Calculated properties

Calculations on EuH₂P₂O₇ (space group C2/c) with r2SCAN meta-GGA yield an electron density of states mass of 0.33 m_e, an effective density of conduction states at 300 K of 4.7e+18 per cm³, a distance to the next conduction band of its spin of 1.32 eV, a distance to the conduction bottom of the other spin of 0.18 eV, a hole density of states mass of 36 m_e and an effective density of valence states at 300 K of 5.4e+21 per cm³.
With GW (G0W0@PBEsol), we obtain for Cd₃ZnSe₃Te (space group Pm) a calculated smallest direct gap of 1.299 eV.
When TiS2 (CdI2 type, P-3m1) is measured, the band gap is 0.3 eV (single crystal). With HSE06 hybrid DFT, we obtain for TiS₂ (titanium disulphide) (space group I4/m) a calculated band gap of 1.0 eV.
Calculations on HfZr₂Bi (space group I4̄) with r2SCAN meta-GGA yield a field gradient Vzz (Hf) of -16.3 ×10²¹ V/m², a field gradient's asymmetry (Hf) of 0.45, a quadrupole coupling size (Hf) of 1328 MHz, a highest NQR line (Hf) of 279 MHz, a field gradient Vzz (Bi) of 15.2 ×10²¹ V/m² and a field gradient's asymmetry (Bi) of 0.15.